DFT results

1. GaAsSe (R$\bar{3}$m), (0001) slab: r2SCAN+rVV10 γ$_{surf}$ 0.1 J/m2
2. strontium orthoborate (R$\bar{3}$c), (0001) slab: DFT (r2SCAN) γ$_{surf}$ 0.6 J/m2
3. ZnAl$_2$SiN$_4$ (Cm), (22$\bar{3}$) slab: DFT (r2SCAN) (remark: may be polar) γ$_{surf}$ 2.5 J/m2
4. CoFe$_2$S$_3$ (Imm2), (011) slab: DFT (r2SCAN) (remark: perhaps lowered by a distortion) γ$_{surf}$ 0.8 J/m2
5. D023-ZrGa$_3$, (116) slab: r2SCAN+rVV10 γ$_{surf}$ 1.5 J/m2
6. Pd$_2$B (Pnnm), (001) slab, d$_{slab}$ = 7.8 Å: r2SCAN+SOC γ$_{surf}$ 2.0 J/m2
7. DyNiSb$_2$ (P4/nmm), (100) slab, top layer DyNiSb$_2$, then DyNiSb$_2$: DFT (r2SCAN) γ$_{surf}$ 0.9 J/m2
8. Li$_3$MgMnAl$_3$O$_8$ (R$\bar{3}$m), (01$\bar{1}$2) slab: r2SCAN+U γ$_{surf}$ 0.9 J/m2
9. B20 PtAl, (210) slab: DFT (r2SCAN) γ$_{surf}$ 1.9 J/m2
10. TlBa$_2$NbO$_6$ (C2/m), (11$\bar{1}$) slab: DFT (r2SCAN) γ$_{surf}$ 1.0 J/m2
11. MnFeAs (P$\bar{6}$2m), (10$\bar{1}$0) slab, d$_{slab}$ = 5.4 Å: DFT (r2SCAN) γ$_{surf}$ 1.3 J/m2
12. Na$_2$SnS$_3$ (C2/m), (10$\bar{1}$) slab: r2SCAN+rVV10 γ$_{surf}$ 0.4 J/m2
13. ZrTe$_4$ (P2$_1$/m), (201) slab: r2SCAN+rVV10 γ$_{surf}$ 0.2 J/m2
14. ZnAlAsSe (R3m), (11$\bar{2}$0) slab, top layer ZnAlAsSe, then ZnAlAsSe: DFT (r2SCAN) γ$_{surf}$ 0.6 J/m2
15. Lu$_2$WO$_6$ (P2/c), (11$\bar{1}$) slab: DFT (r2SCAN) γ$_{surf}$ 1.2 J/m2
16. Cs$_2$MgGe$_4$ (Cmcm), (010) slab: DFT (r2SCAN) γ$_{surf}$ 0.2 J/m2
17. ullmannite-type IrSbSe (P2$_1$3), (110) slab, top layer Se, then Ir$_2$SbSe: DFT (r2SCAN) γ$_{surf}$ 1.5 J/m2
18. La$_4$Ge$_3$ (I$\bar{4}$3d), (110) slab, top layer half a layer of La, then LaGe: DFT (r2SCAN) γ$_{surf}$ 1.2 J/m2
19. L12 ScGa3 (Pm-3m), (111) surface, ending in ScGa3 over ScGa3: DFT (r2SCAN) γ$_{surf}$ 0.8 J/m2
20. BaAu (Pnma), (100) surface, 4.1 Å film: MACE-MPA-0 (machine-learned potential) γ$_{surf}$ 0.4 J/m2
21. Ca$_3$Pd$_2$Bi$_3$ (Cmcm), (010) slab: r2SCAN+rVV10 γ$_{surf}$ 0.6 J/m2
22. ScRhAu$_2$ (I$\bar{4}$m2), (100) slab, d$_{slab}$ = 4.0 Å: DFT (PBEsol) γ$_{surf}$ 1.7 J/m2
23. Y$_2$IrNi (Amm2), (010) slab, d$_{slab}$ = 7.7 Å: HSE12s (remark: doubtful: it includes the strain energy of another functional's geometry) γ$_{surf}$ 1.4 J/m2
24. V$_3$Tc$_3$MnRu (R3m), (01$\bar{1}$5) slab: r2SCAN+rVV10 γ$_{surf}$ 3.5 J/m2
25. FeCo4Al5 (P4/mmm), (110) surface, 6.0 Å film: SevenNet-0 (machine-learned potential) γ$_{surf}$ 2.1 J/m2
26. Pd3S8 (R-3), (10-11) surface: r2SCAN+rVV10 γ$_{surf}$ 0.5 J/m2
27. Y2(CO3)2(C2O4)·2H2O (Cmcm), (010) surface, ending in half a plane of O over C: r2SCAN+rVV10 γ$_{surf}$ 0.4 J/m2
28. BaNi (R$\bar{3}$m), (0001) slab: r2SCAN+rVV10 γ$_{surf}$ 0.3 J/m2
29. barium diselenide (C2/c), (20$\bar{1}$) slab, top layer Se, then Ba: r2SCAN+rVV10 γ$_{surf}$ 0.7 J/m2
30. Cs4SiTe4 (P-43n), (110) surface: r2SCAN+rVV10 (remark: perhaps lowered by a distortion) γ$_{surf}$ 0.3 J/m2
31. Be$_4$Te$_3$Se (I$\bar{4}$2m), (103) slab: r2SCAN+rVV10 γ$_{surf}$ 0.8 J/m2
32. LiSn$_4$Se$_8$ (F$\bar{4}$3m), (211) slab: DFT (r2SCAN) γ$_{surf}$ 0.2 J/m2